First-principles data

formula	symmetry	method	magnetic moment [μB/formula unit]
cubic PdSr	Pm$\bar{3}$m	r2SCAN+rVV10	0.00
β-GaS	P6$_3$/mmc	optB86b-vdW	0.00